Computed values

| formula | space group | functional | remark | result |
|---|---|---|---|---|
| Sb2TaOsO8 | I-4, no. 82 | revPBE | another spin order may be lower | total spin moment per formula unit 0.60 μB |
| Hg4Cd | P2_13, no. 198 | r2SCAN meta-GGA | - | magnetic moment 0.00 μB per formula unit |
| Ag4Mn3O8 | R32, no. 155 | r2SCAN meta-GGA | - | magnetic moment per formula unit 9.0 μB |
| tetraphosphorus nonaoxide (P4O9) | R-3c, no. 167 | r2SCAN+rVV10 | - | total magnetic moment per formula unit 0.00 μB |
| Ta6Cr2MoCo3 | Immm, no. 71 | r2SCAN meta-GGA | another spin order may be lower | total spin moment per formula unit 3.29 μB |
| Cs2Ba14Ti2O17 | P4/nmm, no. 129 | r2SCAN+rVV10 | the magnetic order is undecided | total spin moment 0.00 μB per formula unit |
| KTbSe4 | P4/nbm, no. 125 | DFT (PBE) | 4f moments left out | net magnetic moment 0.00 μB/formula unit |
| yttrium orthoaluminate (YAlO3) | R-3c, no. 167 | r2SCAN+rVV10 | - | net moment 0.00 μB per formula unit |
| Zr3Pt4Sb4 | I-42m | r2SCAN meta-GGA | - | net magnetic moment 0.00 μB/formula unit |
| LaYFe4B4 | P4/mmm, no. 123 | DFT (PBE) | - | net moment 0.00 μB/formula unit |
| LaMn2Si2 | I4/mmm, no. 139 | mBEEF | other calculations of this phase find no net moment | net moment 7.62 μB per formula unit |
| LaCu2Al2 | I4/mmm | DFT (PBEsol) | - | total spin moment 0.00 μB/formula unit |
| CoNiBr4 | C2/m, no. 12 | DFT (PBE) | another spin order may be lower | net moment 5.00 μB per formula unit |
| Ti3N2H | C2/m, no. 12 | r2SCAN meta-GGA | - | magnetic moment 0.00 μB per formula unit |
| RbSn2Cl5 | I4/mcm | r2SCAN+rVV10 | - | net moment 0.00 μB/formula unit |
| Mg16Co3O19 | R-3, no. 148 | HSE06 hybrid DFT | - | net magnetic moment 0.00 μB/formula unit |
| Ni12P5 | I4/m, no. 87 | r2SCAN meta-GGA | - | total spin moment per formula unit 0.00 μB |
| Nb3SeS3 | P2_1/m, no. 11 | r2SCAN meta-GGA | - | net magnetic moment per formula unit 0.00 μB |
| Bi4Fe2O9 | P-42_1c, no. 114 | r2SCAN+U | - | total spin moment 0.00 μB/formula unit |
| Na3Sc2(BO3)3 | R-3c, no. 167 | r2SCAN meta-GGA | - | magnetic moment 0.00 μB/formula unit |
| Nb6AsS7 | P-6 | r2SCAN meta-GGA | - | total magnetic moment 0.00 μB per formula unit |
| CoZn2Sn | P4_2/mnm, no. 136 | r2SCAN meta-GGA | - | magnetic moment per formula unit 0.00 μB |
| NbTa2Fe3 | P4/mmm, no. 123 | DFT-LDA | - | magnetic moment 2.44 μB/formula unit |
| Lu2AsBr2 | P-3m1 | rev-vdW-DF2 | - | net magnetic moment per formula unit 0.00 μB |
| Heusler Co2FeGe | Fm-3m, no. 225 | DFT (PBE) | - | magnetic moment per formula unit 5.63 μB |
| LiMg6Ga3 | P63mc | r2SCAN meta-GGA | - | net magnetic moment per formula unit 0.00 μB |
| CoCr3Cl12 | R-3 | r2SCAN+U+rVV10 | the magnetic order is undecided | magnetic moment 9.00 μB per formula unit |
| LaNi4Ga | Cmmm, no. 65 | r2SCAN meta-GGA | - | magnetic moment per formula unit 0.00 μB |
| VInSbF6 | P3, no. 143 | LDA+U | - | magnetic moment 3.00 μB per formula unit |
| Rh3Te | P4/nmm | DFT (PBE) | - | magnetic moment 0.35 μB/formula unit |
| WFeCo3Cu3 | P-4m2, no. 115 | DFT (PBE) | another spin order may be lower | magnetic moment 4.33 μB per formula unit |
| Fe2Al3Si | Fd-3m, no. 227 | r2SCAN meta-GGA | - | magnetic moment 0.00 μB per formula unit |